Simulation summary

Compound	Space group	Case	Theory	Remark	Theoretical VBM–CBM gap [eV]
BaCeTcN4	P21/m	-	HSE06	-	1.82
NaSm3GeS7	P63	-	HSE06	4f levels left out	3.01
ScMnGe	P4/nmm	-	optB86b-vdW	-	0.00
Ra2La2MnW2O12	R-3m	-	HSE06	-	2.56
Ca4TiN4	P-1	-	r²SCAN	-	1.91
Rb4KZn3F12	Im-3m	-	HSE06	-	0.00
Sc2Mn4Co3C3	C2/c	-	r²SCAN	-	0.00
TbCr6Ge6	Amm2	-	r²SCAN	4f levels left out	0.00
Sb4GaPAs4	R3m	-	HSE06	-	0.00
Zr2IrNi3Si4	P-4m2	(001) plane strained biaxially by -0.5%	HSE06	-	0.00
Sb4AlNAs4	I-4	ε_[110] = -1%, uniaxial	TASK	doubtful: the gap is so narrow that the bands may be crossed or inverted	0.11
Co2Ni4Ga2C	P4/mmm	-	HSE06	-	0.00
Th2Os2Si2C	C2/m	-	HSE06	-	0.00
LiTiPtTl	F-43m	-	HSEsol	-	1.20
HfMn2Al5	I4/mmm	-	LDA	-	0.00
Na3PaNb2N6	C2/m	-	HSE06	-	2.25